Computed values

With r2SCAN meta-GGA, we obtain for F in Pt at 600 K a strongest segregation energy of -0.803 eV and a solute relaxation volume of -3.879 Å³.

Calculations on tetragonal GdCo4B4 (space group P42/nmc) with r2SCAN meta-GGA yield a C11 of 401 GPa, a C12 of 182 GPa, a C13 of 121 GPa, a C33 of 477 GPa, a C44 of 78.4 GPa and a C66 of 159 GPa.

With r2SCAN meta-GGA, we obtain for tetragonal RhAgZn2 (space group P4/mmm) a NN Ag–Zn separation of 2.67 angstrom and a NN Rh–Zn separation of 2.67 angstrom.

With r2SCAN meta-GGA, we obtain for SrCa2Rh6P6 (space group Immm) a formation energy per atom of -1.03 eV per atom.

Calculations on monoclinic NaZnHf2F11 (space group C2/m) with r2SCAN meta-GGA yield a NN Hf–F separation of 1.95 angstrom, a NN Zn–F separation of 2.02 angstrom and a NN Na–F separation of 2.19 angstrom.

Calculations on tetragonal Fe2CrCSn (space group P4/mmm) with HISS yield an electronic DOS in a window of about ±0.4 eV centered on the Fermi energy of 0.327 states/eV per atom, a DOS spin polarization near EF of -25.86 % and a highest spin moment of any atom of 2.998 μB.

Calculations on cubic Ca4IrGa12 (space group Im-3m) with r2SCAN meta-GGA yield a net magnetic moment μ of 0.00 Bohr magnetons per atom.

With r2SCAN+rVV10, we obtain for Ca2InBi4 (space group I4/mmm) a calcium electric field gradient (Vzz) of -0.79 ×10²¹ V/m², an EFG asymmetry (Ca) of 0.97, an abs(CQ) for Ca of 0.781 MHz, a highest Ca NQR frequency of 0.150 MHz, an indium electric field gradient (Vzz) of 4.08 ×10²¹ V/m² and an EFG asymmetry (In) of 0.00.